Compound; Space group; System; Theory; Result
Mg2BeHgZn2TeS5; P1; -; PET-OMAD-S (machine-learned potential); volume 22 Å³ per atom
LiNbO3(11-20) on Zn2V2O7(111); -; -; r²SCAN+rVV10 with HSE06 band edges; "valence offset (film less substrate) -0.46 eV; conduction offset (film less substrate) 1.12 eV"
chalcopyrite BCuS2; -; -; r²SCAN shifted to the HSE06 gap; "onset of direct absorption at 1 per μm 3.33 eV; calculated onset above band gap 0.57 eV; onset of direct absorption at 10 per μm 3.94 eV; direct absorption at 589 nm 0.00 per μm; efficiency of an ideal solar cell 0.5 μm thick by direct absorption 1.7 %"
Cs3I6La; P4_2/m, No. 84; -; r²SCAN+rVV10; "rms displacement at 298 K (Cs, c) 0.239 Å; rms displacement at 298 K (Cs, perpendicular to c) 0.187 Å; rms displacement at 298 K (La, c) 0.152 Å; rms displacement at 298 K (La, perpendicular to c) 0.150 Å; rms displacement at 298 K (I, c) 0.243 Å; rms displacement at 298 K (I, perpendicular to c) 0.190 Å"
HfP2Ti3; I4mm, No. 107; -; PET-OMAD-S (machine-learned potential); energy of formation -1.2 eV per atom
yttrium(III) fluoride (YF3); Cmcm, No. 63; electrons; r²SCAN + spin-orbit coupling; "Seebeck coefficient at 300 K (doping 1e+18 per cm³) -552 μV/K; Seebeck coefficient at 300 K (doping 1e+19 per cm³) -355 μV/K; Seebeck coefficient at 300 K (doping 1e+20 per cm³) -170 μV/K; Seebeck coefficient at 300 K (doping 1e+21 per cm³) -53 μV/K"
Cu3Mn2O4Se4Sr4; C222, No. 21; -; r2SCAN meta-GGA; calculated band gap 0.0 eV
sinoite (disilicon dinitride oxide); -; N_O; HSE06 hybrid DFT; "net spin moment (charge +1) 2 μB; net spin moment (charge 0) 1 μB; net spin moment (charge -1) 0 μB"
Hg3Te4Zn; Pm, No. 6; uniaxial [100] strain of -2.4%; r2SCAN meta-GGA; lowest optical phonon at the zone centre (negative if imaginary) 11.03 cm⁻¹
GaPW2; P4mm, No. 99; using the W2SiP cell parameters; SOGGA11; "density of states within about 0.2 eV of the Fermi level 0.290 states/eV per atom; mean Fermi velocity 3.554 10⁵ m/s"
GeOsS; Pmn21; -; r²SCAN+rVV10; "density 10.26 g/cm³; energy above competing phases -25 meV/atom; cohesive energy 5.57 eV/atom"
CsSnSb; P63mc; -; r²SCAN+rVV10 shifted to the HSE06 gap; "refractive index at 589 nm (across c) 4.14; refractive index at 589 nm (along c) 3.10"
Sr2PtAuGa4; Amm2; -; r2SCAN meta-GGA; "electrons per atom (filled shells, Ga 4p) 2.4; band centre from the Fermi level (filled shells, Ga 4p) -2.80 eV"
Hf2IrMo; P4/mmm, No. 123; -; r2SCAN meta-GGA; states at the Fermi level 0.75 per eV per atom
HLi2SbSr; Cmcm, No. 63; -; r2SCAN meta-GGA; "electron density of states mass 1.8 m_e; effective density of conduction states at 300 K 6e+19 per cm³; distance to the next conduction band 0.00 eV; hole mass 0.35 m_e; hole density of states mass 0.70 m_e; effective density of valence states at 300 K 1.5e+19 per cm³"
juangodoyite Na2Cu(CO3)2; P21/c; -; r²SCAN+U; bulk modulus 53 GPa